Within AMSET without the carriers' screening of phonons (r2SCAN's bands fitted to HSE06's, with spin-orbit coupling), PbBiTe₄ (R3̄m) (temperature: 600, bands: hse06, carriers: holes, doping: 19) is found to have an AMSET-calculated hole mobility μh at 600 K of 12 cm2/V·s, a hole drift mobility along the second-best axis at T = 600 K from AMSET of 17 cm2/V·s, a polar optical phonon (POP) fraction of intrinsic hole scattering at 600 K of 84 %, a polar optical phonon scattering rate of holes in the pure crystal at 600 K of 113.3 per ps, a hole mobility at p = 10¹⁹ cm⁻³ and 600 K (AMSET) of 11 cm2/V·s and an AMSET electrical conductivity at 600 K for a hole concentration of 10¹⁹ cm⁻³ of 29 S/cm.
Th3P4-type Th₃Sb₄ (temperature: 600, bands: hse06, carriers: holes, doping: 19) was studied in AMSET without the carriers' screening of phonons (r2SCAN's bands fitted to HSE06's, with spin-orbit coupling), where its AMSET-calculated hole mobility μh at 600 K equals 122 cm2/V·s, its hole drift mobility along the second-best axis at T = 600 K from AMSET equals 122 cm2/V·s, its polar optical phonon (POP) fraction of intrinsic hole scattering at 600 K equals 94 %, its polar optical phonon scattering rate of holes in the pure crystal at 600 K equals 30.1 per ps, its hole mobility at p = 10¹⁹ cm⁻³ and 600 K (AMSET) equals 116 cm2/V·s and its AMSET electrical conductivity at 600 K for a hole concentration of 10¹⁹ cm⁻³ equals 878 S/cm.
Within AMSET without the carriers' screening of phonons (r2SCAN's bands fitted to HSE06's, with spin-orbit coupling), Cs2TeSe3 (P21/c) is found to have an AMSET-calculated hole mobility μh at 600 K of 0.0 cm2/V·s, an AMSET power factor S²σ at optimal hole doping at 600 K of 0.5 μW/(cm K²), an AMSET thermopower at 600 K for 10¹⁹ cm⁻³ hole doping of 479 μV/K, a dimensionless figure of merit at 600 K, optimized over hole concentration, for an assumed phonon thermal conductivity of 0.03, a hole drift mobility along the second-best axis at T = 600 K from AMSET of 0.0 cm2/V·s and a polar optical phonon scattering rate of holes in the pure crystal at 600 K of 912.0 per ps.
Within AMSET without the carriers' screening of phonons (r2SCAN's bands fitted to HSE06's, with spin-orbit coupling), LuAgSe₂ (P2₁2₁2₁) is found to have an AMSET-calculated hole mobility μh at 600 K of 10 cm2/V·s, an AMSET power factor S²σ at optimal hole doping at 600 K of 3.0 μW/(cm K²), an AMSET thermopower at 600 K for 10¹⁹ cm⁻³ hole doping of 319 μV/K, a dimensionless figure of merit at 600 K, optimized over hole concentration, for an assumed phonon thermal conductivity of 0.15, a hole drift mobility along the second-best axis at T = 600 K from AMSET of 9 cm2/V·s and a polar optical phonon scattering rate of holes in the pure crystal at 600 K of 252.0 per ps.
MgCdTeSe (R3m) was studied in AMSET without the carriers' screening of phonons (r2SCAN's bands fitted to HSE06's, with spin-orbit coupling), where its AMSET-calculated hole mobility μh at 600 K equals 28 cm2/V·s, its AMSET power factor S²σ at optimal hole doping at 600 K equals 6.1 μW/(cm K²), its AMSET thermopower at 600 K for 10¹⁹ cm⁻³ hole doping equals 325 μV/K, its dimensionless figure of merit at 600 K, optimized over hole concentration, for an assumed phonon thermal conductivity equals 0.31, its hole drift mobility along the second-best axis at T = 600 K from AMSET equals 41 cm2/V·s and its polar optical phonon scattering rate of holes in the pure crystal at 600 K equals 134.6 per ps.
Within AMSET without the carriers' screening of phonons (r2SCAN's bands fitted to HSE06's, with spin-orbit coupling), ZrNF (P2₁/c) is found to have an AMSET-calculated hole mobility μh at 600 K of 7 cm2/V·s, an AMSET power factor S²σ at optimal hole doping at 600 K of 15.2 μW/(cm K²), an AMSET thermopower at 600 K for 10¹⁹ cm⁻³ hole doping of 525 μV/K, a dimensionless figure of merit at 600 K, optimized over hole concentration, for an assumed phonon thermal conductivity of 0.68, a hole drift mobility along the second-best axis at T = 600 K from AMSET of 10 cm2/V·s and a polar optical phonon scattering rate of holes in the pure crystal at 600 K of 256.4 per ps.